Simulation summary

r2SCAN+rVV10 predicts that BaCeN2 [P63/mmc, No. 194] has a net moment per formula unit of 0.00 μB.
TASK predicts that GdBi2O4Cl [P4/mmm, No. 123] (remark: other calculations of this phase find no net moment) has a net moment per formula unit of 7.00 μB.
r²SCAN gives La2IrCu3 [R-3m, No. 166] a net moment per formula unit of 0.00 μB.
vdW-DF-cx predicts that MoCrTe4 [P-6m2, No. 187] (remark: other calculations of this phase find no net moment) has a net moment per formula unit of 2.04 μB.
r2SCAN+rVV10 predicts that Ru2BeGe [Fm-3m, No. 225] has a net moment per formula unit of 0.00 μB.
r2SCAN+U predicts that Rb3VF6 [P-1] has a net moment per formula unit of 2.0 μB.
r²SCAN predicts that Ru(CN)2 [P42/mnm, No. 136] has a net moment per formula unit of 0.00 μB.
r2SCAN+U predicts that Rb2FeGeO4 [I-4, No. 82] has a net moment per formula unit of 0.00 μB.
PBE+U predicts that Rb3NiPd2F9 [P-3m1, No. 164] has a net moment per formula unit of 0.00 μB.
r²SCAN predicts that RbNaCuF6 [Ima2, No. 46] has a net moment per formula unit of 0.00 μB.
LDA predicts that W3VS6Se2 [P3m1] has a net moment per formula unit of 0.01 μB.
r²SCAN predicts that CsRu(PO4)2 [C2/m] has a net moment per formula unit of 0.00 μB.
r2SCAN+U gives CuNiP2O7 [C2] a net moment per formula unit of 0.00 μB.
r2SCAN+U predicts that CsLi2UCl6 [C2/c, No. 15] has a net moment per formula unit of 3.0 μB.
GGA-PBEsol predicts that Co2AgAl [Fm-3m] (remark: another spin order may be lower) has a net moment per formula unit of 1.32 μB.
r2SCAN+rVV10 predicts that Cr2TaS6 [C2/m, No. 12] has a net moment per formula unit of 0.00 μB.
vdW-DF-C09 gives Mn3AuN [P-4m2, No. 115] a net moment per formula unit of 0.00 μB.
GGA-PBEsol predicts that Heusler Co2MnGa has a net moment per formula unit of 4.08 μB.
r²SCAN gives Pt2B [Pnnm, No. 58] a net moment per formula unit of 0.00 μB.
GGA-PBE predicts that C15 ZrMn2 [Fd-3m, No. 227] has a net moment per formula unit of 1.34 μB.
GGA-PBE predicts that Na3Be4As4 [P-6m2, No. 187] has a net moment per formula unit of 0.00 μB.
r²SCAN gives Li2BeO2 [Ibam, No. 72] a net moment per formula unit of 0.00 μB.
GGA-PBEsol predicts that Co6AlGa [P4/mmm, No. 123] (remark: another spin order may be lower) has a net moment per formula unit of 7.19 μB.
LDA gives BaMnP [P4/nmm, No. 129] (remark: other calculations of this phase find no net moment) a net moment per formula unit of 1.37 μB.